## Ca2SbF (Cmce)
r2SCAN+rVV10 results
formation energy from the elements: -2.31 eV/atom

## Mg2KRbAs2 (P4mm)
r2SCAN+rVV10 results
formation energy from the elements: -0.84 eV/atom

## Mn4N3 (I4/mmm)
DFT-r2SCAN results
remark: doubtful: it includes the strain energy of another functional's geometry
formation energy from the elements: -0.42 eV/atom

## C3H3O2Br (Cmc2_1)
r2SCAN+rVV10 results
formation energy from the elements: -0.40 eV/atom

## Cs2Ti3Bi4Se (R-3m), no spin
r2SCAN+rVV10 results
formation energy from the elements: -0.55 eV/atom

## In6GaAlN6P2 (Cm)
DFT-PBEsol results
formation energy from the elements: -0.13 eV/atom

## MgHg4Te5 (I-4m2)
r2SCAN+D3(BJ) results
formation energy from the elements: -0.34 eV/atom

## CuNa2AsS4 (I-42m)
MACE-MPA-0 (machine-learned potential) results
formation energy from the elements: -0.49 eV/atom

## Zr2NTe2 (P-3m1)
DFT-r2SCAN results
formation energy from the elements: -1.22 eV/atom

## HfTiSnS6 (R-3), R-3 order with 100% unlike pairs
MACE-MPA-0+D3(BJ) (machine-learned potential) results
remark: doubtful: it relaxed to a cell whose proportions differ from the given one's by over 8%
formation energy from the elements: -1.17 eV/atom

## cesium silver indium chloride double perovskite (Fm-3m)
revPBE+D3 results
formation energy from the elements: -1.53 eV/atom

## VTl2Cl6 (I4/mmm)
r2SCAN+U+rVV10 results
formation energy from the elements: -1.28 eV/atom